Compound  Space group  System  Method  Remark  Result
Na2NiZnO4  P2/m  +1.2% uniaxial strain along [100]  PBEsol  -  lowest optical phonon at the zone centre (negative if imaginary) 121.1 cm⁻¹
ScIrZn2  I4/mmm  -  r²SCAN  -  states at Fermi level with spin-orbit coupling 0.31 per eV per atom; cohesive energy with spin-orbit coupling 3.92 eV/atom
zirconium cobalt boride ZrCo3B2  R-3m, #166  -  r²SCAN  -  elastic constant (C11) 509 GPa; elastic constant (C12) 146 GPa; elastic constant (C13) 144 GPa; elastic constant (C33) 471 GPa; elastic constant (C44) 122 GPa; elastic constant (C14) -10.5 GPa
TaWMoSe6  Cm  neutral Se vacancy (site 1 of 6), 27-atom cell, from the pure elements  rVV10  -  formation energy 2.7 eV
Rb2Zn2Si8O19  C2, #5  -  HSE06  -  theoretical least direct gap 6.39 eV; theoretical band gap with spin-orbit coupling 6.22 eV
thallium tungsten chloride Tl2WCl6  I4/mmm, #139  -  r²SCAN  -  volume 27 Å³/atom
niobium nitride Nb2N3  Pnma, #62  -  r²SCAN  -  colour CIELAB (L*) 69; colour CIELAB (a*) 0.00; colour CIELAB (b*) -1; colour CIELAB (C*) 1
Sc-Pt-Cu compound Sc5PtCu4  P4/mmm, #123  -  r²SCAN  -  states at the Fermi level per eV per atom of its element (Sc 3d) 0.71; states at the Fermi level per eV per atom of its element (Pt 5d) 0.18; states at the Fermi level per eV per atom of its element (Cu 3d) 0.10
Ag-Au-Sn compound Ag3Au2Sn  Fddd, #70  -  r²SCAN  -  theoretical band gap 0.0 eV
Eu5O4(SeO3)2I3  C2/m, #12  -  HSE06  -  theoretical band gap 0.6 eV
Sn3Ge5  Cm  +2% biaxial strain in the (001) plane  r²SCAN  without LO-TO splitting  highest zone-center phonon 253 cm-1
ZnTiSb2O6  P1, #1  -  r²SCAN  -  refractive indices for light polarised (at θ = 36° from z and φ = −9° from x) 2.150; refractive indices for light polarised (at θ = 83° from z and φ = 90° from x) 2.245; refractive indices for light polarised (at θ = 55° from z and φ = −175° from x) 2.304